| crystal | symmetry | system | theory | remark | result |
|---|---|---|---|---|---|
| AgIn3P2Te2 | P-4m2, No. 115 | - | HSE06 with spin–orbit coupling | - | intrinsic S_aa(300 K) -544 uV/K; intrinsic S_aa(600 K) -323 uV/K; intrinsic S_aa(900 K) -201 uV/K; undoped thermopower at 300 K with ∇T along c -884 uV/K; undoped thermopower at 600 K with ∇T along c -513 uV/K; undoped thermopower at 900 K with ∇T along c -372 uV/K |
| ZnPt3O8 | R-3m | - | r2SCAN+rVV10 | - | NN Pt–O separation 1.98 Å; NN Zn–O separation 2.08 Å |
| Sb3Te | R-3m, No. 166 | - | r2SCAN+rVV10 | - | D(E_F) with spin-orbit interaction 0.55 per eV per atom |
| YSc3Se6 | P21/m, No. 11 | interstitial scandium | r2SCAN with HSE06 band edges | further charges may be stable | number of unpaired electrons per defect of charge +3 0.00; number of unpaired electrons per defect of charge +2 1 |
| La2CoPt3Si4 | P-4m2, No. 115 | - | r2SCAN | - | Pt 5d electron count per atom (filled states) 8.9; centre of gravity of the occupied Pt 5d states with respect to the Fermi energy -4.39 eV; Si 3p electron count per atom (filled states) 2.9; centre of gravity of the occupied Si 3p states with respect to the Fermi energy -3.77 eV |
| tetragonal SnO2(100) with an anti-ThCr2Si2-type La2BiO2(101) overlayer | - | - | r2SCAN+rVV10 | - | shortest interatomic distance across the interface 2.08 Å; interface dipole -3.90 eV |
| TlGaAl3As5 | Imm2, No. 44 | - | GFN1-xTB (tight binding) | - | lowest ω_opt(Γ) (< 0 if imaginary) 20.48 cm⁻¹ |
| Mg3In2S6 | R3, No. 146 | at 600 K | r2SCAN+rVV10 | - | upper cut-off frequency enclosing 50% of the integrated spectral thermal conductivity κ(ω) 35 cm⁻¹; upper cut-off frequency enclosing 90% of the integrated spectral thermal conductivity κ(ω) 136 cm⁻¹ |
| Mg2Cd3In6 | P-1, No. 2 | interstitial carbon atom | r2SCAN | - | ΔV on adding one C atom 0.4 Å³; M_tot(host cell + one C atom) − M_tot(host cell) 0.00 μB |
| TiCuZn6 | P4/mmm, No. 123 | - | r2SCAN | - | mean atomic volume 14 Å³/atom |
| CsLaHgTe3 | Cmcm, No. 63 | - | HSE06 | - | computed minimum vertical gap between the valence and conduction bands 1.83 eV; computed band gap including spin-orbit coupling 1.58 eV; computed smallest direct gap including spin–orbit coupling (SOC) 1.58 eV |
| Ti4Pt4SnSi3 | I-42m | - | r2SCAN | - | computed E_g (direct) 1.075 eV |
| germanium monoxide | - | nanosheet | r2SCAN | - | ionisation energy 5.9 eV |
| Zr3Ni4Bi4 | I-42m, No. 121 | - | r2SCAN | - | mean atomic volume 21 Å³/atom |
| SrLaAuTe2S | Cmcm | (130) surface, ending in Au over S, from the bulk band edges | HSE06 | - | E_vac − E_CBM 3.2 eV |
| ordered Mg0.5Cd0.5P2 | F222, No. 22 | - | r2SCAN | - | formation energy from the elements -0.3 eV/atom |
| Na2CePuS4 | P2/m, No. 10 | - | r2SCAN | - | NN Pu–S separation 2.82 Å; NN Ce–S separation 2.85 Å; NN Na–S separation 2.95 Å |
| MgAg2 | I4/mmm, No. 139 | - | r2SCAN | - | interband ε_2 at 3 eV 6.4; interband ε_2 at 5 eV 3.4 |
| C2H2Cu3I2N3 | P2/c | - | r2SCAN+rVV10 | - | NN C–H separation 1.08 Å; NN C–N separation 1.32 Å; NN Cu–N separation 1.84 Å; d_NN(Cu–Cu) 2.57 Å; NN Cu–I separation 2.59 Å |
| CaHf4Zn5(110) | P4/mmm, No. 123 | 7.0 Å film | PBEsol | - | mean density of states in a window of roughly ±0.2 eV centred on E_F 0.873 states/eV per atom |
| Ba4Ge3S9Cl2 | P63, No. 173 | - | r2SCAN+rVV10 | - | hole effective mass in the ab plane 10 m0; c-axis hole effective mass 5.8 m0 |
| C4H18B10N2 | C2/c, No. 15 | - | r2SCAN+rVV10 | - | formation energy from the elements -0.1 eV/atom |
| selenium monosulfide | P212121, No. 19 | - | r2SCAN+rVV10 shifted to the HSE06 gap | - | n_∞ 2.60; electronic part of the relative permittivity (ε_el) 6.78; 589 nm refractive index 2.91; birefringence Δn at long wavelengths 0.275; optical anisotropy Δn (589 nm) 0.377; absorption threshold for vertical transitions at α = 1 μm⁻¹ 2.31 eV |
| InAl2As3 | Cc | - | HSE06 | - | computed E_gap 2.0 eV |
| YPd5Ge | P4/mmm, No. 123 | - | r2SCAN | - | perceptual lightness L* 80; CIELAB a* -2; CIELAB yellow-blue coordinate b* 0.00; C* 2 |
| Ba8AuZn2 | C2/m | - | r2SCAN | - | NN Ba–Zn separation 3.35 Å; NN Ba–Au separation 3.45 Å |
| BaAl2O(BO3)2 | R32, No. 155 | silicon-for-boron substitution, in the growth that favours it most | r2SCAN with HSE06 band edges | - | energy of defect formation with the Fermi level at the gap centre 2.07 eV |
| lithium nickel oxide | C2/m, No. 12 | - | r2SCAN+U | - | second-order elastic constant C46 -6.0 GPa |
| Ba5Nb3O3F20 | P63/m, No. 176 | - | r2SCAN | - | bulk modulus B_0 53 GPa |
| NdTh2Sb3Te(110) | Cc, No. 9 | - | r2SCAN+rVV10 | - | E_surf 1.0 J/m² |
| YMgInGe2 | P3m1, No. 156 | - | r2SCAN | - | reflectivity for light of wavelength 450 nm 54 %; reflectivity for light of wavelength 550 nm 47 %; reflectivity for light of wavelength 633 nm 51 %; reflectivity for light of wavelength 650 nm 51 % |
| lithium trisilicate | Pbcm, No. 57 | at 600 K | r2SCAN | - | 50% thermal conductivity accumulation frequency at 100 nm grain size 147 cm⁻¹; 90% thermal conductivity accumulation frequency at 100 nm grain size 591 cm⁻¹ |